r²SCAN+U, with independent particles run on triclinic Cu11O26V6 (space group P-1), gap: own, wavelength: 365, period: 100, width: 30, height: 150 finished: film refractive index at 365 nm = 2.80, k_film(365 nm) = 0.61
r²SCAN with the gap of HSE06, with independent particles run on trigonal Ag2PbTe2 (space group P-3m1), gap: HSE06, wavelength: 365, period: 100, width: 30, height: 150 finished: film refractive index at 365 nm = 2.88, k_film(365 nm) = 3.37
r²SCAN+U, with independent particles run on orthorhombic CoO5Pt2Rh (space group Imm2), gap: HSE06, wavelength: 365, period: 100, width: 30, height: 150 finished: film refractive index at 365 nm = 2.11, k_film(365 nm) = 1.14
r²SCAN with the gap of G₀W₀@r²SCAN, with independent particles run on orthorhombic NiO2 (space group Pnma), gap: G0W0, wavelength: 365, period: 100, width: 30, height: 150 finished: film refractive index at 365 nm = 3.27, k_film(365 nm) = 2.94